DFT results

## rhombohedral Ti2CuBe16 (R3m, no. 160)
DFT (r2SCAN) results
cell volume (hexagonal axes): 510.7 Å³
number of formula units Z: 3

## rhombohedral ZrNbMoP3 (R3, no. 146)
DFT-PBEsol results
cell volume (hexagonal axes, Z = 3): 284.8 Å³
volume per atom: 15.82 Å³

## CsFe2As2 (I4/mmm)
DFT-PBEsol results
cell volume: 208.7 Å³
number of formula units Z: 2

## monoclinic Al2BP3O12 (C2, no. 5)
DFT (r2SCAN) results
cell volume: 553.0 Å³
number of formula units Z: 2

## orthorhombic RbY2AgSe4 (Cmcm, no. 63)
r²SCAN+rVV10 results
cell volume: 868.2 Å³
number of atoms in the cell: 32

## rhombohedral Mn2Co3GaS8 (R-3m, no. 166)
HISS results
remark: not the ground state
cell volume (hexagonal axes): 712.4 Å³
number of formula units Z: 3

## orthorhombic TlIO2Cl2 (Cmcm, no. 63)
r²SCAN+rVV10 results
cell volume: 606.2 Å³
number of formula units Z: 4

## tetragonal NaCuAgPS4 (I-4, no. 82)
DFT (LDA) results
cell volume: 308.4 Å³
number of formula units Z: 2
volume per atom: 19.28 Å³

## Na2CuAsS4 (I-42m)
DFT (LDA) results
cell volume: 350.3 Å³
number of formula units Z: 2

## tetragonal AgNi2AlO4 (I-42m, no. 121)
SevenNet-l3i5 (machine-learned potential) results
cell volume (16 atoms): 201.3 Å³

## Mg7Si4O14(OH)2 (C2)
MS2 results
cell volume: 537.1 Å³
number of formula units Z: 2

## hexagonal La2O3 (P-3m1)
mBEEF results
cell volume (Z = 1): 81.87 Å³
volume per atom: 16.37 Å³

## trigonal MgGeN2 (P3m1, no. 156)
DFT (LDA) results
cell volume (4 atoms): 46.73 Å³

## Ti2S4Br3Cl (P1)
rVV10 results
cell volume: 237.5 Å³
number of formula units Z: 1
volume per atom: 23.75 Å³

## cubic SnSrHfTiO6 (F-43m, no. 216)
MACE-MPA-0 (machine-learned potential) results
cell volume: 529.1 Å³
number of formula units Z: 4

## monoclinic Cd2SnGeAs4 (C2, no. 5)
PET-OMat-S (machine-learned potential) results
cell volume (16 atoms): 447.6 Å³